DFT results

Formula	Symmetry	System	Functional	Remark	Result
potassium strontium plutonium bromide (KSr2PuBr8)	P2/m	-	r2SCAN+rVV10	-	calculated band-gap energy 1.12 eV
nickel vanadium telluride (NiV2Te4)	C2/m	-	r2SCAN meta-GGA	-	bulk resistivity times mean free path along the axis where the product is largest 112 ×10⁻¹⁶ Ω m²
Li7Pb2 intermetallic	P-3m1	-	r2SCAN meta-GGA	-	energy width ΔE of the transparent range above the lowest plasmon resonance 0.00 eV; spectral width of the hyperbolic region 0.19 eV; metric chroma (C*) 16; L* colour parameter 69; CIELAB a* 16; yellowness (b*) 0.0
MgPdGa intermetallic	P-62m	V_Ga[0] defect, Ga-rich	r2SCAN meta-GGA	-	energy of formation 1.39 eV
Mg4Rh2Ag3	P-3m1	-	r2SCAN meta-GGA	-	real relative permittivity (n² − k²) at 633 nm -10; ε_2 at 633 nm 11
Al4Sb3As	P-43m	V_As defect, growth conditions most conducive to defect formation	r2SCAN+rVV10 with HSE06 band edges	further charges may be stable	energy of formation for net charge -3 with the electron chemical potential at the VBM 7.02 eV
CaCo2Si2	I4/mmm	(103) surface, ending in Co over Si	r2SCAN meta-GGA	-	tensile surface stress τ averaged over in-plane directions -0.5 N/m
Sc2SiAs	Cmcm	-	r2SCAN meta-GGA	-	real relative permittivity (n² − k²) at 633 nm 10; ε_2 at 633 nm 12
BaIr2Ga3	Cmcm	-	r2SCAN meta-GGA	-	bulk resistivity times mean free path along the axis where the product is largest 24.2 ×10⁻¹⁶ Ω m²
calcium manganese arsenide (CaMn2As2)	P-3m1	(11-21) surface plane, terminated by Mn over As	r2SCAN meta-GGA	-	tensile surface stress τ averaged over in-plane directions 0.6 N/m
C6H8Cl2F3N3	Cmcm	-	r2SCAN+rVV10	-	number of electrons in occupied 2p states per C atom 2.2; DOS-weighted average of E − E_VBM over occupied C 2p states -6.39 eV; number of electrons in occupied 1s states per H atom 0.4; DOS-weighted average of E − E_VBM over occupied H 1s states -8.73 eV; number of electrons in occupied 2p states per N atom 3.8; DOS-weighted average of E − E_VBM over occupied N 2p states -8.27 eV
barium copper oxide (Ba2CuO3)	Immm	(001) surface plane, terminated by BaO over CuO	r2SCAN meta-GGA	-	tensile surface stress τ averaged over in-plane directions 1.9 N/m